First-principles data

[r2SCAN] CaGaSi (space group P-6m2): bulk resistivity times mean free path along the axis where the product is largest = 29.1 ×10⁻¹⁶ Ω m²
[RPBE] LuNiSi3 (space group Cmmm): a = 3.926 Å, lattice constant b = 21.030 Å, c = 3.932 Å
[r2SCAN] tetragonal Co2CrTi (space group P4/mmm): net magnetization = 1.02 μ_B/atom
[r²SCAN+U] K3CaNp2O9 (space group P3m1): average QTAIM atomic volume of K = 18.6 Å3, average QTAIM atomic volume of Ca = 11.6 Å3, average QTAIM atomic volume of Np = 13.6 Å3, average QTAIM atomic volume of O = 15.5 Å3
[r2SCAN] LaNiAgGe2 (space group I-4m2): colour parameter L* = 74, CIELAB a* = -2, CIE b* = 0.00, chroma C* = 2
[MS2] L12 PdCu3 (space group Pm-3m): formation enthalpy = -0.09 eV/atom
[r²SCAN+U+rVV10] CsTl2MnBr5 (space group I4/mcm): VB1–VB2 splitting in the spin channel of the VBM = 0.00 eV
[HSE06] HfTaAu (space group P4/nmm): computed band gap = 0.00 eV
[r2SCAN] orthorhombic AuCa2Pd2 (space group Immm): formation enthalpy = -0.76 eV/atom
[HSE06] tetragonal lanthanum arsenate (LaAsO4) (space group I41/amd) (remark: without LO-TO splitting): maximum zone-center phonon frequency (no LO-TO splitting) = 872 cm-1
[r2SCAN] GeSi, migration of the Ni interstitial, ordered zinc-blende, neutral charge state: migration barrier in all three dimensions = 0.39 eV
[r²SCAN+rVV10] monoclinic Br5ClK6 (space group C2/m): electron density-of-states effective mass = 0.39 m_e, effective density of states at the conduction band edge at 300 K = 6.1e+18 per cm³, splitting between the lowest and second-lowest conduction bands = 1.89 eV, effective mass of a hole (m*h) = 3.5 m_e, effective hole mass for density of states calculations = 5.8 m_e, 300 K effective density of valence-band states NV = 3.5e+20 per cm³
[r2SCAN] Ba2CuAu4Ge3 (space group P-4m2): modulus of rigidity = 27.8 GPa, E = 74.2 GPa, Poisson's ratio σ = 0.34, theoretical density = 10 g cm⁻³, bulk modulus (K) = 75.3 GPa, universal anisotropy index A^U = 0.70
[r2SCAN] orthorhombic BaGaN (space group Cmcm): modulus of rigidity = 27.6 GPa, E = 70.9 GPa, Poisson's ratio σ = 0.29, theoretical density = 5.39 g cm⁻³, bulk modulus (K) = 52.4 GPa, universal anisotropy index A^U = 1.1
[r²SCANh] ScTaO4 (space group I41/a): ε(0) = 62.0
[r²SCAN with spin–orbit coupling] monoclinic Cl6H2Pt (space group C2/c): spin-orbit-induced spin splitting in the valence band = 0.00 meV, spin-splitting parameter α of the valence band = 0.00 eV Å, CB spin splitting = 0.00 meV, SOC-induced spin-splitting parameter α (conduction band) = 0.00 eV Å